Calculated properties

crystal  symmetry  method  result
calcium chromium neptunium oxide (CaCrNpO6)  P-31c  r2SCAN+U  Curie temperature 17 K; mean field temperature 25 K; Curie Weiss temperature 25 K; magnon bandwidth 6.2 meV; spin wave stiffness 15 meV Å²; exchange stiffness 0.15 pJ/m
sodium calcium platinum oxide (NaCa3PtO6)  R-3c  r2SCAN  states at the Fermi level 0.29 per eV per atom
SiTeS4  I4/mcm  r2SCAN+rVV10  formation energy -0.11 eV/atom
Y2SiBr2  P-3m1  r2SCAN+rVV10  electrons per atom (filled shells, Y 4d) 1.9; electrons per atom (filled shells, Si 3p) 3.3; band centre from the valence band top (filled shells, Si 3p) -1.28 eV; electrons per atom (filled shells, Br 4p) 5.4; band centre from the valence band top (filled shells, Br 4p) -4.39 eV